Calculated properties

Formula	Symmetry	Theory	Result
monoclinic KTaS₄	C2/c	r2SCAN+rVV10	Vzz(K) -0.85 ×10²¹ V/m²; K quadrupolar asymmetry parameter ηQ 0.49; absolute value of the nuclear quadrupole coupling constant of potassium 1.25 MHz; highest K NQR frequency 0.647 MHz; Vzz(Ta) -20.5 ×10²¹ V/m²; Ta quadrupolar asymmetry parameter ηQ 0.88
tetragonal Hf₈In	I4/mmm	DFT (r2SCAN)	Re(ε) at 633 nm -3.7; absorptive part ε2 of the complex permittivity for 633 nm light 20
MgRh5Ga4	P4/mmm	DFT (r2SCAN)	lightness in the CIE L*a*b* color space 75; CIELAB a* (+ red, − green) -1; b* (CIELAB color) 1; colour coordinate C* (CIELAB) 1
monoclinic Ba₂SnTe₄	P2₁/m	r2SCAN+rVV10	mean Bader atomic volume of barium 29.7 Å3; mean Bader atomic volume of tin 24.0 Å3; mean Bader atomic volume of tellurium 48.3 Å3
rhombohedral KLi₂AsBr₆	R3̄	DFT-PBEsol	a-axis lattice constant 6.677 Å; c lattice constant 23.40 Å; crystallographic density Dx 3.348 g/cc; average nearest-neighbor distance 2.717 Å; minimum nearest-neighbour distance 2.646 Å
monoclinic In₂AlCrTe₆	C2/c	r2SCAN+rVV10	E_above_hull 83 meV per atom; cohesive energy (E_coh) 3.16 eV per atom; crystallographic density Dx 5.83 g/cc; energy of formation including the spin-orbit interaction -0.370 eV per atom
Pd3Sn2Se2	R-3m	DFT (r2SCAN)	4p orbital population per Se atom (occupied states) 4.4; centre of gravity of the occupied Se 4p states with respect to the Fermi energy -3.71 eV
rhombohedral CaAgTeBr	R3̄m	r2SCAN+rVV10	me* in the ab plane 0.33 m_e; me* along c 0.29 m_e